Calculated properties

trigonal Cd3SeTe2 (space group No. 156) by PBE+D3 => unit-cell volume 198.7 Å³, number of atoms in the cell 6, volume per atom 33.11 Å³
tetragonal RbAgScF6 (space group No. 119) by r²SCAN+rVV10 => unit-cell volume 302.4 Å³, number of atoms in the cell 18
monoclinic Ga2Te3 (space group No. 8) by LDA => unit-cell volume (Z = 2) 301.1 Å³, volume per atom 30.11 Å³
hexagonal V2RhCo3 (space group No. 194) by PBE => unit-cell volume 147.7 Å³, number of formula units Z 2, volume per atom 12.31 Å³
Mg2STe (space group P3m1) by PBEsol => unit-cell volume (4 atoms) 109.9 Å³
trigonal Cs3Sb2I9 (space group No. 164) by r²SCANh => unit-cell volume (Z = 1) 662.8 Å³
tetragonal BaCu2S2 (space group No. 141) by PBEsol => unit-cell volume 479.8 Å³, number of atoms in the cell 20
cubic LiZrPdAl (space group No. 215) by rMS-RPBEl => unit-cell volume 259.5 Å³, number of formula units Z 4, volume per atom 16.22 Å³
cubic Y3SiC (space group No. 221) by LDA => unit-cell volume 104.0 Å³, number of atoms in the cell 5
tetragonal Sc10RuRhPd6CuHg (space group No. 99) by r2SCAN => unit-cell volume 356.0 Å³, number of atoms in the cell 20, volume per atom 17.80 Å³
hexagonal Sc2Al (space group No. 194) by r2SCAN => unit-cell volume (6 atoms) 127.6 Å³, volume per atom 21.27 Å³
monoclinic Cu2B2SeS3 (space group No. 5) by r2SCAN => unit-cell volume (16 atoms) 235.5 Å³
fluorite CaF2 by r2SCAN => unit-cell volume 160.9 Å³, number of formula units Z 4, volume per atom 13.41 Å³
orthorhombic AgCuHfSe3 (space group No. 63) by r2SCAN => unit-cell volume 495.0 Å³, number of formula units Z 4, volume per atom 20.62 Å³
rhombohedral NbBe3 (space group No. 166) by PBE => unit-cell volume (hexagonal axes, Z = 9) 379.1 Å³
monoclinic Mg2Pb4S3Se3 (space group No. 8) by MACE-MPA-0 (machine-learned potential) => unit-cell volume (24 atoms) 612.2 Å³, volume per atom 25.51 Å³
monoclinic Cd4STeSe2 (space group No. 7) by HISS => unit-cell volume 464.5 Å³, number of formula units Z 2
trigonal Ga4N3P (space group No. 156) by GFN1-xTB (tight binding) => unit-cell volume 124.5 Å³, number of atoms in the cell 8
tetragonal MoWFe6Si4 (space group No. 139) by MS-B86bl => unit-cell volume 266.1 Å³, number of formula units Z 2, volume per atom 11.09 Å³
tetragonal Mn2Sb (space group No. 129) by PBE (remark: not the ground state) => unit-cell volume 98.94 Å³, number of atoms in the cell 6
K3ClBr2 (space group P-3m1) by MACE-MPA-0 (machine-learned potential) => unit-cell volume 215.2 Å³, number of atoms in the cell 6, volume per atom 35.87 Å³
trigonal ScInAl2O6 (space group No. 164) by PBEsol => unit-cell volume (Z = 1) 106.1 Å³
orthorhombic LaNi5Sn2 (space group No. 71) by r2SCAN => unit-cell volume (16 atoms) 265.3 Å³, volume per atom 16.58 Å³
LiCd2GaTe4 (space group I-4) by r²SCAN+rVV10 => unit-cell volume 507.7 Å³, number of formula units Z 2